According to r²SCAN, strontium chlorapatite (Sr5P3O12Cl) (T/K = 300) has a third-order force as a percentage of the second-order force for classical thermal displacements of 14.